DFT results

GaAlP$_{2}$O$_{8}$ [C2, no. 5], 300 K
functional: DFT (r2SCAN)
isochoric heat capacity: 1.81 MJ/(m³ K)

Li2B10H10 [P6422], at 300 K
functional: DFT (r2SCAN)
isochoric heat capacity: 1.72 MJ/(m³ K)

PdSO$_{3}$ [P2$_{1}$/m, no. 11], 600 K
functional: r2SCAN+rVV10
isochoric heat capacity: 2.61 MJ/(m³ K)